First-principles data

formula; symmetry; case; theory; mean in-plane tensile surface stress [N/m]
rhombohedral Ba2Mg(BO3)2(0001) surface; R-3m, rhombohedral; Ba termination above BO3; r2SCAN meta-GGA; -0.1
orthorhombic LiCaSb(001) surface; Pnma, orthorhombic; Ca termination above Sb; r2SCAN meta-GGA; -0.4
Ag6MnF12; R-3; (10-11) surface, ending in F over Ag, F and Ag; r2SCAN meta-GGA; -0.1
Ti3CO3; P21/m; (100) surface, ending in TiO2 over Ti; r2SCAN meta-GGA; -0.7
monoclinic Zr5Mo(100) surface; C2/m, monoclinic; Zr termination above Zr and ZrMo; r2SCAN meta-GGA; 2.0
orthorhombic Y6PdZn5(001) surface; Immm, orthorhombic; Y2Zn2 termination above Y2PdZn; r2SCAN meta-GGA; 1.2
Y6PdTe2; Pnma; (101) surface, ending in Y over half a plane of Y, Pd, Y, Te and Y; r2SCAN+rVV10; 0.5
SrAg2Si2; I4/mmm; (101) surface, ending in half a plane of Sr over Ag; r2SCAN meta-GGA; 0.5
tetragonal Sc4MgPd5(110) surface; P4/mmm, tetragonal; Sc4MgPd5 termination above Sc4MgPd5; r2SCAN meta-GGA; 1.5
orthorhombic Cd3TeSe2(010) surface; Fdd2, orthorhombic; Se termination above Cd2Te; r2SCAN+rVV10; 0.4